DFT results

Compound  Symmetry  Theory  Long-wavelength index of refraction  ε$_∞$  Real part of the complex refractive index at 589 nm  Long-wavelength Δn  Δn at 589 nm  V-number
K$_2$CoBr$_4$  P2$_1$/m, monoclinic  r2SCAN+U+rVV10 shifted to the HSE06 gap  1.71  2.92  1.74  0.008  0.007  31
CH$_4$FMgNa$_3$O$_7$P$_2$  P2$_1$/m, monoclinic  r2SCAN+rVV10 shifted to the HSE06 gap  1.55  2.39  1.56  0.021  0.021  74